Calculated properties

Cs4CuAgAs2 (space group C2/m) | hybrid DFT (HSE06) | volume of the unit cell (16 atoms) 586.6 Å³
MgCdZnAs2 (magnesium cadmium zinc arsenide) (space group P42/nmc) | DFT (r2SCAN) | unit cell volume 926.4 Å³ | number of atoms in the cell 40 | volume per atom 23.16 Å³
Sr2SbCl (space group R-3m) | DFT (r2SCAN) | cell volume (hexagonal axes) 418.1 Å³ | number of formula units Z 3
HoCCl (space group C2/m) | r2SCAN+rVV10 | conventional cell volume 230.9 Å³ | number of atoms in the cell 12
LiAuPbN2 (space group P-4m2) | DFT (PBE) | unit cell volume 78.32 Å³ | number of atoms in the cell 5
β-Ca3N2 | DFT (LDA) | unit cell volume (hexagonal axes) 522.3 Å³ | number of formula units Z 6
La2AlSi3 (space group Imm2) | r2SCAN+rVV10 | cell volume 266.3 Å³ | number of formula units Z 2 | volume per atom 22.19 Å³
Sr2GaNbO6 (strontium gallium niobium oxide) (space group P4/mmm) | DFT (PBE) | cell volume 130.0 Å³ | number of formula units Z 1